Computed values

According to DFT (r2SCAN), CaLaAl (C2/m) has an E_above_hull of 69 meV atom⁻¹, a cohesive energy E$_c$ of 3.46 eV/atom, a N(E$_F$) of 0.45 per eV per atom, a bare Sommerfeld coefficient of 3.18 mJ/(mol K²) and a mass density of 3.69 g/cm3.
According to PBEsol+DMFT, Mo$_4$Si$_3$W$_2$ (C2, monoclinic) has an electronic specific-heat coefficient γ of 9.072 mJ/(mol K²).
According to DFT (r2SCAN), MgNb2Ir3 (P4/mmm) has an E_above_hull of 36 meV atom⁻¹, a cohesive energy E$_c$ of 6.54 eV/atom, a N(E$_F$) of 0.78 per eV per atom, a bare Sommerfeld coefficient of 10.98 mJ/(mol K²), a mass density of 13.93 g/cm3 and a ΔH$_f$ (incl. SOC) of -0.542 eV/atom.
According to DFT (r2SCAN), FeLaN$_2$ (P3$_1$21, trigonal) has an isochoric heat capacity C$_V$ at T = 50 K of 14.8 J/(mol K), an isochoric heat capacity C$_V$ at T = 100 K of 37.6 J/(mol K), an isochoric heat capacity C$_V$ at T = 200 K of 66.8 J/(mol K), an isochoric heat capacity C$_V$ at T = 298 K of 80.4 J/(mol K), an isochoric heat capacity C$_V$ at T = 600 K of 93.6 J/(mol K) and an isochoric heat capacity C$_V$ at T = 1000 K of 97.6 J/(mol K).
According to DFT (r2SCAN), In$_9$Ir$_4$Sc$_{11}$ (Cmmm, orthorhombic) has an E_above_hull of 2 meV atom⁻¹, a cohesive energy E$_c$ of 4.69 eV/atom, a N(E$_F$) of 0.45 per eV per atom, a bare Sommerfeld coefficient of 25.7 mJ/(mol K²), a mass density of 7.68 g/cm3 and a ΔH$_f$ (incl. SOC) of -0.756 eV/atom.
At the r²SCAN+rVV10 level, La$_2$RhTe (P2$_1$/m, monoclinic) shows an E_above_hull of 61 meV atom⁻¹, a cohesive energy E$_c$ of 5.44 eV/atom, a N(E$_F$) of 0.47 per eV per atom, a bare Sommerfeld coefficient of 4.40 mJ/(mol K²), a mass density of 7.21 g/cm3 and a ΔH$_f$ (incl. SOC) of -1.245 eV/atom.
At the DFT (r2SCAN) level, Al$_2$GaIr$_3$ (P4/mmm, tetragonal) shows an E_above_hull of 8 meV atom⁻¹, a cohesive energy E$_c$ of 6.06 eV/atom, a N(E$_F$) of 0.22 per eV per atom, a bare Sommerfeld coefficient of 3.18 mJ/(mol K²), a mass density of 14.31 g/cm3 and a ΔH$_f$ (incl. SOC) of -0.802 eV/atom.
At the DFT (r2SCAN) level, Hf2Rh5GaB2 (P4/mbm) shows an E_above_hull of 19 meV atom⁻¹, a cohesive energy E$_c$ of 6.40 eV/atom, a N(E$_F$) of 0.38 per eV per atom, a bare Sommerfeld coefficient of 9.0 mJ/(mol K²), a mass density of 12.01 g/cm3 and a ΔH$_f$ (incl. SOC) of -0.887 eV/atom.